First-principles data

With r²SCAN, we obtain for Ca8Pd5Au in I-4 a Drude plasma frequency of 2.97 eV, a Fermi velocity vF (rms) of 4.48 ×10⁵ m/s and an electrical resistivity times electron MFP of 26.7 ×10⁻¹⁶ Ω m².
With r²SCAN, we obtain for PdRh3Ge2 in Pmc2_1 a stiffness matrix element C11 of 297 GPa, a stiffness matrix element C12 of 186 GPa, a stiffness matrix element C13 of 167 GPa, a stiffness matrix element C22 of 318 GPa, a stiffness matrix element C23 of 172 GPa and a stiffness matrix element C33 of 195 GPa.
Calculations on AuRuBa6 in R-3 with r²SCAN yield a V/N of 50 Å3/atom.
With r2SCAN+U, we obtain for SnCrZnF6 in Cc a Curie–Weiss θ of 0.45 K.
Calculations on Sc3PtNa3O8 in R-3m with r²SCAN yield a mean Bader effective charge QB of Na of 0.87 e, a mean Bader effective charge QB of Pt of 1.44 e, a mean Bader effective charge QB of Sc of 2.07 e and a mean Bader effective charge QB of O of -1.28 e.
With r2SCAN+U, we obtain for K2FeGeSi2O9 in P-1 a net magnetization of 0.0 Bohr magnetons per atom.
Calculations on zinc-blende InP in F-43m with HSE06 yield a theoretical direct gap Eg,dir of 1.368 eV. Experiment gives it a band gap of 1.3 eV (p-type).
Calculations on Y15LuO24 in C2 with r²SCAN yield an average vibrational frequency of the lutetium atoms of 139 cm^-1, an average vibrational frequency of the yttrium atoms of 199 cm^-1 and an average vibrational frequency of the oxygen atoms of 403 cm^-1.
Calculations on SrB2O4 in Cccm with PBEsol+D3(BJ) (remark: doubtful: it includes the strain energy of another functional's geometry) yield a formation energy from the elements of -2.8 eV atom⁻¹.
Calculations on Ag14AlSi in Amm2 with r²SCAN yield a minimum Ag–Al interatomic distance of 2.81 Å, a minimum Ag–Si interatomic distance of 2.81 Å and a NN Ag–Ag separation of 2.85 Å.
With HSE06, we obtain for La substituting for Y (next to 3 Ca, 12 Mg and 1 Y) in Y3Mg8Ca in P3m1 (substitution level 1/9) a N(E) within ~0.4 eV of EF of 0.726 states/eV per atom.
With r²SCAN, we obtain for Cu4GeO4 in C2/m (remark: the magnetic order is undecided) a saturation magnetization of 0.10 T and an unsigned degree of spin polarisation at EF of 22 %.
Calculations on Ti2CsOSe2 in P4/mmm with r²SCAN yield a K0 of 52 GPa.
With r2SCAN+rVV10, we obtain for Ac2SeCl2 in R-3m a DOS(EF) (with SOC) of 0.38 per eV per atom.
Calculations on ZnTl2Cl2F2 in C2/m with r2SCAN+rVV10 shifted to the HSE06 gap yield a long-wavelength refractive index of 1.97, an electronic dielectric constant of 3.90, a refractive index at a wavelength of 589 nm of 2.03, a birefringence Δn at long wavelengths of 0.038, a birefringence (λ = 589 nm) of 0.046 and a V-number of 25.
With r²SCAN, we obtain for MnSi3P3 in P2_1 a ⟨V_Bader⟩(Mn) of 11.6 Å3, a ⟨V_Bader⟩(Si) of 12.0 Å3 and a ⟨V_Bader⟩(P) of 22.4 Å3.